With r²SCAN+rVV10, we obtain for Au(001)/N-terminated MoN(11$\bar{2}$0) a work of separation of 0.99 J/m2, an interfacial work of adhesion (bounded above by 2γ of the metal) of 0.99 J/m2, a contact angle (CA) of 107 degrees and an interfacial distance of 1.44 Å.